- RbInTe2 (rubidium indium telluride) [I4/mcm]: r2SCAN+rVV10 unit cell volume 574.6 Å³, number of atoms in the cell 16